At the r2SCAN level, Ca3Rh2Sb3 in Cmcm shows an absorption cross section per unit volume of a small sphere in water from 400 to 700 nm of 19 μm²/μm³ and an absorption cross section per unit volume of a small sphere in water from 700 to 1350 nm of 8.1 μm²/μm³.